Computed values

| Formula | Space group | Method | Result |
|---|---|---|---|
| L11 AgPt | - | PBEsol | unit cell volume (hexagonal axes) 93.64 Å³; number of atoms in the cell 6; volume per atom 15.61 Å³ |
| Ge2STe2Se | Cm, no. 8 | r²SCAN+D3(BJ) | unit cell volume 386.8 Å³; number of formula units Z 2 |
| CuBiBaF7 | P2_1/c, no. 14 | r²SCAN | unit cell volume 583.2 Å³; number of atoms in the cell 40 |
| PdNa2H4 | I4/mmm, no. 139 | PBE0 | unit cell volume 185.1 Å³; number of formula units Z 2; volume per atom 13.22 Å³ |
| RuFeY2 | I4/mmm, no. 139 | r²SCAN | unit cell volume (8 atoms) 164.3 Å³; volume per atom 20.54 Å³ |
| C2H6Cd | P21/c | rVV10 | unit cell volume 188.2 Å³; number of atoms in the cell 18; volume per atom 10.46 Å³ |
| TiMn2O6 | P-31m, no. 162 | r²SCAN | unit cell volume (Z = 1) 84.96 Å³ |
| AlCo2Fe2 | R-3m, no. 166 | r²SCAN | unit cell volume (hexagonal axes) 173.7 Å³; number of formula units Z 3; volume per atom 11.58 Å³ |
| ZnCaAsH | R-3m, no. 166 | r²SCAN | unit cell volume (hexagonal axes) 426.7 Å³; number of formula units Z 6 |
| AuHfGe | I4/mmm, no. 139 | PET-MAD-S 1.6 (machine-learned potential) | unit cell volume (12 atoms) 216.4 Å³ |
| Ti3ZrO8 | P-4m2, no. 115 | LDA | unit cell volume 140.7 Å³; number of formula units Z 1; volume per atom 11.73 Å³ |
| Hf8PtAs4Te8 | R-3m, no. 166 | r²SCAN | unit cell volume (hexagonal axes) 1552 Å³; number of formula units Z 3 |
| ZrKO3 | C2/m, no. 12 | r²SCAN-L | unit cell volume (Z = 4) 290.4 Å³; volume per atom 14.52 Å³ |
| LiCu11P4O16 | Cm, no. 8 | r²SCANh | unit cell volume 727.7 Å³; number of atoms in the cell 64; volume per atom 11.37 Å³ |
| Ga4CdAs4S | Cm, no. 8 | r²SCAN | unit cell volume 465.0 Å³; number of atoms in the cell 20 |
| BiTiHf | I4/mmm, no. 139 | r²SCAN | unit cell volume 259.9 Å³; number of formula units Z 4 |
| Re3Pd5 | Pmm2 | LDA | unit cell volume 112.8 Å³; number of formula units Z 1; volume per atom 14.09 Å³ |
| RhLaSb2 | P4/nmm, no. 129 | r²SCAN+rVV10 | unit cell volume 200.2 Å³; number of atoms in the cell 8 |
| Sn2Cd | P6/mmm, no. 191 | r²SCAN | unit cell volume (3 atoms) 79.95 Å³ |
| LaCu2Sn2 | P4/nmm | r²SCAN | unit cell volume (Z = 2) 214.8 Å³; volume per atom 21.48 Å³ |
| FeCuCl6 | R3, no. 146 | r²SCAN+U+rVV10 | unit cell volume (hexagonal axes) 536.2 Å³; number of atoms in the cell 24 |
| Zr2MnZn | P4/mmm | r²SCAN | unit cell volume (4 atoms) 68.57 Å³; volume per atom 17.14 Å³ |
| W | P6/mmm | SevenNet-0 (machine-learned potential) | unit cell volume (3 atoms) 48.91 Å³ |
| InCu2Sc2 | P4/mbm, no. 127 | r²SCAN+D3(BJ)+SOC | unit cell volume 175.2 Å³; number of formula units Z 2 |
| Ni2ThGe2 | I4/mmm, no. 139 | PBEsol | unit cell volume 164.1 Å³; number of formula units Z 2 |
| Pt3PdSc4 | R-3m, no. 166 | SG4 | unit cell volume (hexagonal axes) 417.1 Å³; number of formula units Z 3 |
| MnGeN2 | P63/mmc | PET-OMat-S (machine-learned potential) | unit cell volume 86.96 Å³; number of atoms in the cell 8; volume per atom 10.87 Å³ |
| Zn4SSeTe2 | I-42m, no. 121 | PET-OMAD-S (machine-learned potential) | unit cell volume (16 atoms) 387.6 Å³ |
| ZnN6 | C2, no. 5 | r²SCAN | unit cell volume 394.5 Å³; number of formula units Z 4 |
| Zr2BiKO6 | P4/mmm, no. 123 | MACE-MPA-0 (machine-learned potential) | unit cell volume (Z = 1) 146.2 Å³; volume per atom 14.62 Å³ |
| AlV | R-3m, no. 166 | r²SCAN-L | unit cell volume (hexagonal axes) 85.96 Å³; number of formula units Z 3; volume per atom 14.33 Å³ |
| MnInP | P4/nmm, no. 129 | HSE06 | unit cell volume (6 atoms) 91.00 Å³ |